We ran r2SCAN meta-GGA on triclinic PtAg<sub>2</sub>Au<sub>2</sub> in #2 and found that its volume is 16.9 Å³/atom.